Computed values

r2SCAN+rVV10 gives Ga7As5Se2I2 (Imm2) an exfoliation energy (E_exf) of 16.1 meV Å⁻².